According to DFT-PBE, ScCrZrO5 in Cmc21 has a net magnetic moment per f.u. of 3.00 Bohr magnetons.
According to DFT-PBEsol, L12 Cu₃Fe (remark: not the ground state) has a total spin moment of 2.58 μB/formula unit.
At the HSE06+D3 level, Cu3AsO4 in I-42m shows a net magnetic moment of 0.00 μB per formula unit.
According to r2SCAN+rVV10, Y₄K₃Te₈ in C2/m, monoclinic has a net moment per formula unit of 0.00 μB.
At the DFT-PBEsol level, YCoC in P42/mmc (remark: the magnetic order is undecided) shows a magnetic moment of 0.35 μB/formula unit.
At the DFT (r2SCAN) level, MnMoV₄ in P4/mmm, tetragonal shows a net magnetic moment per f.u. of 0.00 Bohr magnetons.
According to hybrid DFT (HSE06), Ba₆Mo₃O₁₈S in R3, rhombohedral has a total magnetic moment per formula unit of 0.00 μB.
According to hybrid DFT (HSE06), SnMn₃Sc₂ in C2/m, monoclinic (remark: another spin order may be lower) has a M_tot of 11.29 μB per formula unit.